ErNaO2 (space group C2/c, no. 15), F at the O position, 8f (0.21, 0.44, 0.21), growth conditions giving the lowest defect formation energy | r2SCAN with HSE06 band edges (remark: further charges may be stable) | E_form at the VBM (q = +1): -3.19 eV | E_form at the VBM (q = -1): 8.66 eV
ordered Zn0.5Cd0.5Ga2O4 (space group C2/m, no. 12), applied [001]–[010] shear of +1.2% | GW (G0W0 from PBEsol) | calculated minimum vertical band gap: 2.565 eV
Zn0.75Cd0.25S0.75Te0.25–Hg0.5625Zn0.125Mg0.3125S0.875Se0.125 heterointerface on GaAs(001) | HSE06+SOC | electron barrier from Zn0.75Cd0.25S0.75Te0.25 into Hg0.5625Zn0.125Mg0.3125S0.875Se0.125: -0.958 eV | hole barrier from Zn0.75Cd0.25S0.75Te0.25 into Hg0.5625Zn0.125Mg0.3125S0.875Se0.125: 0.537 eV | calculated bandgap of Zn0.75Cd0.25S0.75Te0.25: 1.965 eV | calculated bandgap of Hg0.5625Zn0.125Mg0.3125S0.875Se0.125: 1.544 eV
cubic YB6(110) on cubic NaCl(100) | r2SCAN+rVV10 (remark: this method failed a lab check: work of separation) | W_sep: 0.614 J/m^2
PtRb3H5 (space group P4/mbm, no. 127), negative charge carriers (e⁻) | HSE06+SOC | 300 K Seebeck coefficient when doped to 1e+18 carriers per cubic centimeter: -624 uV/K | 300 K Seebeck coefficient when doped to 1e+19 carriers per cubic centimeter: -426 uV/K | 300 K Seebeck coefficient when doped to 1e+20 carriers per cubic centimeter: -233 uV/K | 300 K Seebeck coefficient when doped to 1e+21 carriers per cubic centimeter: -71 uV/K
V2AgF7 (space group P-1, no. 2) | HSE | calculated direct band gap: 2.48 eV
Pd6SrAs2 (space group P4/mmm, no. 123) | r²SCAN | mean Bader effective charge Q_B of Sr: 1.45 e | mean Bader effective charge Q_B of Pd: -0.16 e | mean Bader effective charge Q_B of As: -0.24 e
Sn2InCuSe5 (space group Cmc21, no. 36) | r2SCAN+rVV10 | PDOS(E_F) of copper 3d orbitals per eV per atom of Cu: 0.57 | PDOS(E_F) of indium 5s orbitals per eV per atom of In: 0.043 | PDOS(E_F) of indium 5p orbitals per eV per atom of In: 0.074 | PDOS(E_F) of tin 5s orbitals per eV per atom of Sn: 0.18 | PDOS(E_F) of tin 5p orbitals per eV per atom of Sn: 0.11 | PDOS(E_F) of selenium 4p orbitals per eV per atom of Se: 0.41
AgCuTi (space group P6/mmm, no. 191) | PET-OMAD-S (machine-learned potential) | formation enthalpy: 0.0 eV/atom
Sc6Te3SeS2 (space group C2/m, no. 12) | r²SCAN | cell volume per atom: 22 Å³ per atom
GeW2O6 (space group P21/m, no. 11) | r2SCAN+rVV10 | cell volume per atom: 14 Å³ per atom
Rb2Ag2ThS4 (space group C2/m), on the lattice of K2Ag2ThS4 | HSE | calculated bandgap: 2.3 eV
LiCl(001) covered by Ni(111) | r2SCAN+rVV10 | interface spacing: 2.64 Å
TaPrO4 (space group P21/c, no. 14) | r2SCAN shifted to the HSE06 gap (remark: 4f levels left out) | lowest photon energy with direct absorption coefficient α_dir ≥ 1 μm⁻¹: 5.31 eV | calculated absorption edge offset above E_g: 0.13 eV | lowest photon energy with direct absorption coefficient α_dir ≥ 10 μm⁻¹: 5.58 eV | direct absorption coefficient at 589 nm: 0.00 per μm | ideal solar cell efficiency for a 0.5 μm thick absorber with direct absorption only: 0.0 %
SrO4Cl2 (space group Ccce) | PET-OMAD-S+D3(BJ) (machine-learned potential) | frequency of the lowest Γ-point optical mode (negative values denote imaginary frequencies): 87.32 cm⁻¹
Ce2Mg17Ru4 (space group I-42m) | r²SCAN | Ce 5d electron count per atom (filled states): 3.0 | Ce 5d-band center vs. E_F (occupied states): -2.71 eV | Ce 4f electron count per atom (filled states): 1.3 | Ce 4f-band center vs. E_F (occupied states): -1.57 eV | Ru 4d electron count per atom (filled states): 7.8 | Ru 4d-band center vs. E_F (occupied states): -2.31 eV
Cu2Pt2Ge (space group R-3m, no. 166) | r²SCAN | PDOS(E_F) of platinum 5d orbitals per eV per atom of Pt: 0.17 | PDOS(E_F) of copper 3d orbitals per eV per atom of Cu: 0.080 | PDOS(E_F) of germanium 4s orbitals per eV per atom of Ge: 0.037 | PDOS(E_F) of germanium 4p orbitals per eV per atom of Ge: 0.23
AlRhTiMg (space group F-43m, no. 216) | r2SCAN shifted to the HSE06 gap | direct absorption coefficient at 589 nm: 60 per μm | ideal solar cell efficiency for a 0.5 μm thick absorber with direct absorption only: 13.3 %
CaNiCu (space group Imma) | r²SCAN | plasma energy ħω_p along a: 3.8 eV | b-axis plasma energy: 3.3 eV | plasma energy along the c axis: 3.7 eV
ZnTiS3O12 (space group R3c, no. 161), negative charge carriers (e⁻) | HSE06+SOC | 300 K Seebeck coefficient when doped to 1e+18 carriers per cubic centimeter: -728 uV/K | 300 K Seebeck coefficient when doped to 1e+19 carriers per cubic centimeter: -530 uV/K | 300 K Seebeck coefficient when doped to 1e+20 carriers per cubic centimeter: -331 uV/K | 300 K Seebeck coefficient when doped to 1e+21 carriers per cubic centimeter: -133 uV/K
Ag2Se (space group Cmcm) | r²SCAN | EFG V_zz (Se): -2.49 ×10²¹ V/m² | EFG asymmetry (Se): 0.59
La4Pd12Au (space group Im-3m) | r²SCAN | Au 5d electron count per atom (filled states): 9.6 | Au 5d-band center vs. E_F (occupied states): -4.56 eV
Li2Pt3B (space group P4332) | r²SCAN | bare plasma frequency ω_pl: 3.09 eV | RMS Fermi velocity: 4.20 ×10⁵ m/s | figure of merit ρ_0λ: 23.5 ×10⁻¹⁶ Ω m²
Na6SrI8 (space group Fm-3m) | r2SCAN+rVV10 | I 5p electron count per atom (filled states): 5.7 | normalized first moment of the occupied I 5p projected density of states about the VBM: -0.97 eV